| crystal | symmetry | system | functional | remark | result |
|---|---|---|---|---|---|
| Cu2Nd2O2SeS | P4mm | - | DFT-r2SCAN | - | electron mass (in the ab plane) 0.35 m_e; electron mass (along c) 0.56 m_e |
| PmSmY2N4 | P2/m | - | r2SCAN shifted to the HSE06 gap | - | refractive index at long wavelengths 3.19; electronic permittivity 10.2; refractive index at 589 nm 2.84; birefringence at long wavelengths 0.018; birefringence at 589 nm 0.013; onset of direct absorption at 1 per μm 1.06 eV |
| LaRh5Si2 | Immm | - | DFT-r2SCAN | - | mean Bader charge (La) 1.61 e; mean Bader charge (Rh) -0.72 e; mean Bader charge (Si) 0.99 e |
| AlInCu2S4 | I-4 | - | DFT-r2SCAN | - | electronic permittivity 6.92; ionic permittivity 2.42; refractive index 2.63; birefringence 0.010; reflectance below the gap 0.202; electronic polarisability 25.0 Å³ per formula unit |
| KHoC2O6 | C2/c | - | DFT-r2SCAN | - | electron density of states mass 1.3 m_e; effective density of conduction states at 300 K 3.9e+19 per cm³; distance to the next conduction band 0.28 eV; hole mass 3.3 m_e; hole density of states mass 4.4 m_e; effective density of valence states at 300 K 2.3e+20 per cm³ |
| RuLa2KO6 | P21/c | - | DFT-r2SCAN | - | electrons per atom (filled shells, Ru 4d) 5.5; band centre from the valence band top (filled shells, Ru 4d) -3.92 eV; electrons per atom (filled shells, O 2p) 4.8; band centre from the valence band top (filled shells, O 2p) -2.29 eV |
| BiIrMg2 | P4/mmm | - | DFT-r2SCAN | - | colour CIELAB (L*) 83; colour CIELAB (a*) 2; colour CIELAB (b*) 2; colour CIELAB (C*) 3 |
| La2S3 | Pnma | - | r2SCAN+rVV10 | - | mean electron effective mass 0.50 m_e |
| skutterudite Fe4EuP12 | - | (211) facet, terminated by Fe (out of EuFe2), with P beneath | DFT-r2SCAN | - | work function 4.49 eV |
| TiPbO3 | C2/c | - | DFT-r2SCAN | - | nearest neighbours (Ti–O) 1.84 Å; nearest neighbours (Pb–O) 2.29 Å |
| ZnPt3Rh4 | C2/m | - | DFT-r2SCAN | - | interband ε2 (0.5 eV) 219; interband ε2 (0.75 eV) 133; interband ε2 (1 eV) 96; interband ε2 (1.25 eV) 63; interband ε2 (1.5 eV) 46; interband ε2 (2 eV) 25 |
| half-Heusler TaRuSb(110)/cubic BP(110) | - | - | r2SCAN+rVV10 | - | work of separation 2.76 J/m²; shortest distance across 2.27 Å; interface dipole -1.24 eV |
| Al2S2Se | Imm2 | on the lattice of Ga2S2Se | HISS | - | calculated band gap 2.49 eV |
| VSnLi4O6 | C2 | - | r2SCAN+U | - | calculated least direct gap 1.36 eV; calculated band gap with spin-orbit coupling 1.27 eV |
| hexagonal close-packed Eu | - | - | DFT-r2SCAN | - | elastic constant (C12) 15.9 GPa; elastic constant (C13) 3.6 GPa; elastic constant (C44) 9.9 GPa |
| Ti2Ba5N6 | P-1 | - | DFT-HSE06 | - | calculated least direct gap 2.49 eV; calculated band gap with spin-orbit coupling 2.42 eV |
| Cu2SiSe3 | Cc | Si(Cu), 4a site at x = 0.01, y = 0.25, z = 0.5, growth conditions giving the lowest defect formation energy | r2SCAN with HSE06 band edges | further charges may be stable | formation energy with Fermi level in mid gap 2.79 eV |
| Cd2Zn2TeSe3 | C2 | at 300 K | r2SCAN+rVV10 | - | lattice thermal conductivity within one 100 nm grain (a) 2.3 W/(m K); lattice thermal conductivity within one 100 nm grain (b) 2.5 W/(m K); lattice thermal conductivity within one 100 nm grain (c) 2.5 W/(m K) |
| MoIn2O6 | P42/mnm | - | r2SCAN+rVV10 | - | shear modulus 72 GPa; Young's modulus 191 GPa |
| BaTlKF6 | P-31c | - | DFT-r2SCAN | - | electrons per atom (filled shells, K 3p) 6.0; band centre from the valence band top (filled shells, K 3p) -9.32 eV; electrons per atom (filled shells, Tl 6s) 0.6; band centre from the valence band top (filled shells, Tl 6s) -4.09 eV; electrons per atom (filled shells, Tl 6p) 0.5; band centre from the valence band top (filled shells, Tl 6p) -1.99 eV |
| Pt4Sc2YLaMg2 | C222 | - | DFT-PBEsol | - | volume 20.8 Å³/atom |
| Sc2Se3 | C2/m | - | r2SCAN+D3(BJ) | - | volume 23.9 Å³/atom |
| Sc3Sn | P63/mmc | - | DFT-r2SCAN | - | net magnetic moment 0.59 μB/atom |
| amorphous Ga45In45Zn10 oxide | - | - | r2SCAN+rVV10 | a learned potential made the glass | Cahill-Pohl minimum thermal conductivity at 300 K 0.98 W/(m K); Cahill-Pohl minimum thermal conductivity at high temperature 1.1 W/(m K); longitudinal speed of sound 5.24 km/s; transverse speed of sound 2.67 km/s |
| CdO | P63/mmc | - | DFT-r2SCAN | - | mean on site force constant (Cd) 141 N/m; mean on site force constant (O) 131 N/m |
| Nb3SI3Br3Cl | P3m1 | - | r2SCAN+rVV10 | - | layer thickness between outermost nuclei 3.39 Å; layer strain when freed 0.0 %; layer spacing in the crystal 6.55 Å; shortest contact between layers 3.81 Å |
| BiAgBaS3 | P21/m | - | r2SCAN+rVV10 | - | elastic constant (C46) -1.5 GPa |
| Ba2PF | P3m1 | - | r2SCAN+rVV10 | - | volume 32.5 Å³/atom |
| Mg9CuO10 | C2/m | - | DFT-r2SCAN | - | energy above hull 29 meV/atom; cohesive energy 5.11 eV/atom; density 3.94 g/cm³ |
| Pd4Sc2LuSi4 | Immm | - | DFT-r2SCAN | - | nearest neighbours (Pd–Si) 2.43 Å; nearest neighbours (Sc–Si) 2.83 Å; nearest neighbours (Lu–Si) 2.94 Å |
| Mg3Fe3P4O16 | P1 | - | r2SCAN+U and HSE06 | - | strongest infrared line 1052 cm-1; strongest infrared line's intensity 2380 km/mol; total infrared intensity 16371 km/mol; highest polar longitudinal frequency 1172 cm-1 |
| BaSiCl6 | Fm-3m | - | HSE06+BSE | - | binding energy of the lowest direct exciton 1.738 eV; refractive index at 589 nm with excitons 1.789 |